DFT-r2SCAN gives Hf3VN (space group Pm-3m, cubic) (lattice fixed to that of Hf3TaN) (remark: doubtful) an electronic density of states near the Fermi level (within about 0.2 eV) of 0.700 states/eV per atom, a largest local magnetic moment (spin contribution) of 0.001 Bohr magnetons and a spin polarization near the Fermi level of -22.08 %. r2SCAN+rVV10 shifted to the HSE06 gap predicts that AsSeI (space group P21/c, monoclinic) has a calculated E_onset − Eg of 0.10 eV, a lowest photon energy with direct absorption coefficient α_dir ≥ 10 μm⁻¹ of 2.56 eV, a direct contribution to the absorption coefficient at 589 nm of 0.00 per μm and a photovoltaic efficiency limit of a 0.5 μm film from direct optical transitions of 18.4 %. r2SCAN+U predicts that FeScF6 (space group Fm-3m, cubic) has a site-averaged Fe spin moment (incl. induced contributions) of 5 Bohr magnetons. DFT-r2SCAN predicts that Sc4PdCu2Al (space group R-3m, rhombohedral) has a η of the EFG at Al of 0.00, a magnitude of e²qQ/h at the Al site of 2.37 MHz and a highest Al NQR frequency of 0.712 MHz. optB88-vdW gives HfHgSe2 (space group R-3m, rhombohedral) an average volume per atom of 30.4 Å³/atom. DFT-r2SCAN gives HfTi4Al (space group Cmmm, orthorhombic) a 5d orbital population per Hf atom (occupied states) of 3.3, a centre of gravity of the occupied Hf 5d states with respect to the Fermi energy of -1.71 eV, a 3d orbital population per Ti atom (occupied states) of 2.9, a centre of gravity of the occupied Ti 3d states with respect to the Fermi energy of -1.28 eV, a 3p orbital population per Al atom (occupied states) of 2.6 and a centre of gravity of the occupied Al 3p states with respect to the Fermi energy of -2.52 eV. DFT-PBEsol predicts that Ca2Cu2BiSb (space group P-4m2, tetragonal) (m/n superlattice, m = 1, n = 1) has an electronic density of states near the Fermi level (within about 0.4 eV) of 0.088 states/eV per atom, a Hill-averaged shear modulus GH of 36.63 GPa, a VRH Young's modulus of 90.95 GPa, a Poisson's ratio (Hill) of 0.241, an aggregate compressional wave velocity VP of 4.066 km/s and a transverse sound velocity vt of the polycrystalline aggregate of 2.374 km/s. HSE06 with spin–orbit coupling predicts that electron carriers in Cd2ZnSe3 (space group Imm2, orthorhombic) has a Seebeck coefficient α for a doping density of 1e+18/cm³ at 900 K of -370 μV K⁻¹, a Seebeck coefficient α for a doping density of 1e+19/cm³ at 900 K of -186 μV K⁻¹ and a Seebeck coefficient α for a doping density of 1e+20/cm³ at 900 K of -63 μV K⁻¹.